Simulation summary

- KInSnS4 in P21/m: PBE unit cell volume (Z = 2) 387.5 Å³, volume per atom 27.68 Å³
- CdZn7Se8 in F-43m: HSE06 unit cell volume 1526 Å³, number of atoms in the cell 64, volume per atom 23.85 Å³